Simulation summary

crystal & symmetry & system & functional & result \\
\hline
potassium indium selenide (KInSe$_{2}$) & P-3m1, No. 164 & same cell size and shape as KScSe$_{2}$ & r²SCAN+D3(BJ) & frequency of the lowest Γ-point optical mode (negative values denote imaginary frequencies) 98.15 cm-1; one-third of the trace of the high-frequency dielectric tensor 5.951; n$_{∞}$ (orientational average) 2.439 \\
Fe4Ir5Ga & P4/mmm & - & r2SCAN & incompressibility 256 GPa \\